First-principles data

At the EAM (force field) level, Al₂Cu₃W in P6₃/mmc (remark: doubtful: it relaxed to a cell whose proportions differ from the given one's by over 8%) shows a cell volume V of 172.5 Å³ and a number of formula units Z of 2.
At the vdW-DF-C09 level, MoZrTe₈ in P422 shows a volume of the unit cell (Z = 1) of 296.1 Å³.
According to MS2, cobalt monophosphide (CoP) in Pnma has a cell volume V (Z = 4) of 90.48 Å³.
According to r²SCAN0, TiOBr in Pmmn has a volume of the unit cell (Z = 2) of 116.3 Å³.
At the DFT-HSE06 level, HfAg₃NaTe₄ in P-43m shows a unit cell volume (9 atoms) of 297.9 Å³.
At the DFT-r2SCAN level, Mn3MoN4 in Amm2 shows a cell volume of 617.6 Å³ and a number of atoms in the cell of 64.
At the DFT-r2SCAN level, In₂RhZr₂Li in P4/mmm shows a cell volume V (Z = 1) of 115.0 Å³ and a volume per atom of 19.17 Å³.
According to DFT-r2SCAN, NbMg₂Ca₃O₆ in C2 has a unit cell volume of 285.1 Å³ and a number of atoms in the cell of 24.
At the r²SCAN0 level, caesium metaphosphate (CsPO₃) in Pbcm shows a unit cell volume (Z = 4) of 412.6 Å³.
At the MACE-MPA-0 (machine-learned potential) level, GaAl₆BAs₈ in P3m1 shows a unit cell volume (Z = 1) of 359.6 Å³.
According to DFT-r2SCAN, Au₂AgMg₃ in P4/mmm has a unit cell volume of 106.0 Å³, a number of atoms in the cell of 6 and a volume per atom of 17.66 Å³.
At the r²SCAN+rVV10 level, InPdRbCl₆ in P312 shows a cell volume V (9 atoms) of 266.1 Å³.
According to HSE03, Al₂NiPt in Fm-3m has a cell volume of 210.6 Å³ and a number of atoms in the cell of 16.
At the MACE-MPA-0 (machine-learned potential) level, AuBSi in P6₃/mmc (remark: doubtful: it relaxed to a cell whose proportions differ from the given one's by over 8%) shows a unit cell volume of 83.95 Å³, a number of atoms in the cell of 6 and a volume per atom of 13.99 Å³.
According to DFT-PBE, ZrHfC₂ in P4/mmm has a unit cell volume of 51.19 Å³, a number of formula units Z of 1 and a volume per atom of 12.80 Å³.
According to r²SCAN+rVV10, HgPdSr₂ in P2₁/m has a unit-cell volume (8 atoms) of 238.6 Å³ and a volume per atom of 29.83 Å³.
According to DFT-r2SCAN, InCa₂ in Pnma has a cell volume of 385.2 Å³ and a number of formula units Z of 4.
At the r²SCANh level, NbHf₂InO₈ in P1 shows a unit cell volume (12 atoms) of 137.0 Å³.
At the DFT-r2SCAN level, OsK₅O₆ in C2/m shows a unit cell volume of 396.5 Å³ and a number of atoms in the cell of 24.
According to rVV10, PtSn₃S₆Se₂ in P3m1 has a cell volume of 282.1 Å³ and a number of atoms in the cell of 12.
At the DFT-r2SCAN level, L12 Au₃Pt shows a conventional cell volume of 67.61 Å³ and a number of atoms in the cell of 4.
At the DFT-r2SCAN level, Ga₂La in P6/mmm shows a volume of the conventional unit cell (Z = 1) of 71.77 Å³ and a volume per atom of 23.92 Å³.
According to PET-OMat-S (machine-learned potential), Ni2PAsS2 in P21 has a cell volume V (12 atoms) of 178.0 Å³.
According to DFT-PBE, Si7Ge4Sn3 in Cm has a unit cell volume (Z = 2) of 680.3 Å³.